Computed values

PBE+U gives Ba2 Gd1 In1 Se5 [Cmc21, #36] (remark: other calculations of this phase find no net moment) a total magnetic moment of 7.00 μB/formula unit.

PBEsol gives Ga2 Ru1 V5 [P-4m2, #115] a net moment of 0.00 μB per formula unit.

r2SCAN predicts that Cr1 Ni4 Se8 [F-43m, #216] (remark: not the ground state) has a magnetic moment of 5.87 μB per formula unit.

r2SCAN+U predicts that Ba2 Fe2 O5 [Pmma, #51] has a total magnetic moment per formula unit of 0.00 μB.

HSE06 gives C4 Cr1 Hf2 Ti1 [C2/m, #12] (remark: another spin order may be lower) a total magnetic moment of 1.94 μB per formula unit.

LDA predicts that Eu1 F1 Sb1 Zn1 [P4/nmm, #129] (remark: other calculations of this phase find no net moment) has a total spin moment of 6.94 μB per formula unit.

r2SCAN+rVV10 gives Zn2OSe [P41212] a net magnetic moment per formula unit of 0.00 μB.

r2SCAN predicts that Zr2TaTe6 [C2/m] has a net moment of 0.00 μB per formula unit.

r2SCAN+rVV10 predicts that Al2 Ga2 S3 Se1 [P3m1, #156] has a magnetic moment of 0.00 μB per formula unit.

PBE gives Cr1 Nb1 O2 S2 [Cmmm, #65] (remark: another spin order may be lower) a total spin moment of 2.78 μB per formula unit.

r2SCAN gives Ag1 Bi2 O6 [C2/m, #12] a total magnetic moment of 0.00 μB per formula unit.

r2SCAN predicts that Ba2Mn2CuGaP4 [P-4m2] has a magnetic moment per formula unit of 0.01 μB.

r2SCAN gives Al2 C3 Zr5 [R-3m, #166] a magnetic moment per formula unit of 0.00 μB.

r2SCAN gives CrPtZn2 [Fm-3m] a magnetic moment of 0.00 μB per formula unit.

PBEsol predicts that Pd2 Ru1 [Immm, #71] (remark: the magnetic order is undecided) has a magnetic moment per formula unit of 0.00 μB.

r2SCAN+D4 predicts that LaGeSe3 [P21/c] has a total magnetic moment of 0.00 μB/formula unit.

r2SCAN gives Mn3Sn [P63/mmc] (remark: other calculations of this phase find no net moment) a total spin moment of 9.23 μB/formula unit.

HSE06 predicts that HfFeCu4 [F-43m] (remark: another spin order may be lower) has a magnetic moment of 1.76 μB/formula unit.

r2SCAN+rVV10 predicts that Co1 In2 Se4 [I-4, #82] has a total magnetic moment per formula unit of 0.00 μB.

r2SCAN+rVV10 predicts that Br3 Sb1 [R-3, #148] has a net moment per formula unit of 0.00 μB.

r2SCAN+D4 predicts that As1 F6 N1 S2 [C2/m, #12] has a total spin moment per formula unit of 0.00 μB.

r2SCAN predicts that Be2 Li1 O4 Y1 [I-4, #82] has a total magnetic moment of 0.00 μB/formula unit.

r2SCAN gives Na10 Sb9 Te20 Y1 [C2/c, #15] a net moment of 0.00 μB/formula unit.

r2SCAN+rVV10 gives As3 Bi1 Mn2 Sr2 [Imm2, #44] a magnetic moment per formula unit of 0.00 μB.